* RbVBr3 [P63/mmc]: r2SCAN + spin-orbit coupling anisotropy constant K -0.097 MJ/m³, magnetic anisotropy ΔE -0.090 meV per magnetic atom
* Ti2FePdCu2Al2 [P-4m2]: r2SCAN + spin-orbit coupling anisotropy constant K 0.051 MJ/m³, magnetic anisotropy ΔE 0.035 meV per magnetic atom
* rhombohedral Ni$_2$Pt$_3$ [R$\bar{3}$m, No. 166]: r2SCAN + spin-orbit coupling anisotropy constant K 5.88 MJ/m³, magnetic anisotropy ΔE 1.3 meV per magnetic atom
* rhombohedral Mn$_4$Rh$_8$Ga$_3$Ge [R$\bar{3}$m, No. 166]: r2SCAN + spin-orbit coupling anisotropy constant K 0.052 MJ/m³, magnetic anisotropy ΔE 0.018 meV per magnetic atom, total spin magnetisation (μ₀M_spin) 0.95 T